{"compound": "NpLi2O4", "space_group": "Pnma", "method": "r2SCAN+U", "energy above hull (E_hull) [meV per atom]": 0.0, "density [g cm⁻³]": 6.54}
{"compound": "PdPtBr6", "space_group": "P-31m", "method": "r2SCAN+rVV10 shifted to the HSE06 gap", "theoretical E_onset − E_g [eV]": 0.02, "direct-transition absorption onset at α = 10 × 10⁴ cm⁻¹ [eV]": 1.91, "η_max of an ideal 0.5 μm thick solar cell (direct transitions only) [%]": 25.3}
{"compound": "SrAu6In4", "space_group": "P-6", "method": "DFT-r2SCAN", "electron occupation of the 5d subshell per gold atom": 9.7, "barycentre of the filled part of the Au 5d band referenced to the Fermi energy [eV]": -4.73, "electron occupation of the 5s subshell per indium atom": 1.4, "barycentre of the filled part of the In 5s band referenced to the Fermi energy [eV]": -5.56, "electron occupation of the 5p subshell per indium atom": 2.3, "barycentre of the filled part of the In 5p band referenced to the Fermi energy [eV]": -3.49}
{"compound": "InYLi2Br6", "space_group": "R3", "method": "r2SCAN+rVV10", "energy above hull (E_hull) [meV per atom]": 42, "cohesive energy (E_coh) [eV/atom]": 3.57, "density [g cm⁻³]": 4.04}
{"compound": "BaMg2(PO4)2", "space_group": "R-3", "system": "at 300 K", "method": "DFT-r2SCAN", "median phonon MFP for thermal transport [nm]": 9.6, "κ-weighted median phonon speed [km/s]": 3.2, "median relaxation time of heat-carrying phonons [ps]": 2.9}
{"compound": "U2PtC2", "space_group": "I4/mmm", "method": "MACE-MPA-0 (machine-learned potential)", "c44 [GPa]": 51.68, "Voigt-Reuss-Hill Poisson ratio ν_VRH": 0.336, "speed of sound (longitudinal, polycrystalline) [km/s]": 4.014, "transverse wave speed c_T in a polycrystalline solid [km/s]": 1.996, "elastic-constant Debye temperature T_D [K]": 268.1}
{"compound": "SnBa4Sb", "space_group": "I41/amd", "method": "DFT-r2SCAN", "DOS(E_F) [per eV per atom]": 0.33}
{"compound": "crystalline TiC on amorphous HfSiO4 with 2 O/nm² between them", "method": "DFT-r2SCAN", "remark": "a learned potential made the glass", "work function of the separated electrode [eV]": 4.587, "unrelaxed W_sep [J/m²]": 2.584}
{"compound": "RbNiC2N2Cl", "space_group": "I4/mmm", "method": "DFT-r2SCAN", "mean Bader charge on rubidium atoms [e]": 0.91, "mean Bader charge on nickel atoms [e]": 1.07, "mean Bader charge on carbon atoms [e]": 0.85, "mean Bader charge on nitrogen atoms [e]": -1.47, "mean Bader charge on chlorine atoms [e]": -0.74}
{"compound": "Ga4Mg4Sr5", "space_group": "I4/m", "method": "DFT-r2SCAN", "ρλ along the worst axis [×10⁻¹⁶ Ω m²]": 38.6, "degree of transport spin polarisation [%]": -23}
{"compound": "Zr0.857W0.143S2", "space_group": "P-3m1", "system": "random alloy", "method": "r2SCAN+rVV10", "mean absolute spin magnetic moment within W atomic spheres [Bohr magnetons]": 0.30}
{"compound": "In3Sc2LaTe6", "space_group": "Cm", "method": "PET-OMat-S (machine-learned potential)", "E_form [eV/atom]": -0.91}